{"compound": "La2GeCl2", "space_group": "P-3m1, trigonal", "system": "temperature: 900, bands: hse06, carriers: electrons, doping: 19", "method": "perturbation theory (r²SCAN)", "ε∞ used in AMSET": 9.8}
{"compound": "Co3Sn3Ge3IrTe6", "space_group": "R-3", "system": "temperature: 300, bands: hse06, carriers: electrons, doping: 19", "method": "perturbation theory (r²SCAN)", "ε∞ used in AMSET": 20.6}
{"compound": "AgTe4", "space_group": "C2, monoclinic", "system": "temperature: 600, bands: hse06, carriers: electrons, doping: 19", "method": "perturbation theory (r²SCAN)", "ε∞ used in AMSET": 26.1}
{"compound": "KSnSb", "space_group": "R3m, rhombohedral", "system": "temperature: 600, bands: hse06, carriers: electrons, doping: 19", "method": "perturbation theory (r²SCAN)", "ε∞ used in AMSET": 9.7}
{"compound": "TlGaSe3", "space_group": "P21/c, monoclinic", "method": "perturbation theory (r²SCAN)", "ε∞ used in AMSET": 6.9}
{"compound": "CdGeO3", "space_group": "C2/c", "method": "perturbation theory (r²SCAN)", "ε∞ used in AMSET": 3.7}
{"compound": "InGeTe3", "space_group": "R-3, rhombohedral", "system": "temperature: 900, bands: hse06, carriers: electrons, doping: 19", "method": "perturbation theory (r²SCAN)", "ε∞ used in AMSET": 11.8}